Calculated properties

Q: What does HSE06 hybrid DFT give for ordered W0.5Mo0.5O2 in P-1?
A: The phonon mean free path at which the normalized cumulative κ_L reaches 0.5 (BTE with HSE06, T = 300 K) is 97.1 nm and the four-phonon scattering rate normalized to the total rate for heat-carrying phonons at room temperature (BTE at the HSE06 level) is 2.1 %.